tetragonal Ni3P by r2SCAN → average linear TEC at T = 1000 K 13.2 ppm/°C, average linear TEC at T = 1300 K 13.4 ppm/°C
GeSe2 (Fdd2) by r²SCAN+rVV10 → average linear TEC at T = 1000 K 12.1 ppm/°C
Cu2MgSiS4 (Pmn21) by r2SCAN → average linear TEC at T = 1300 K 11.1 ppm/°C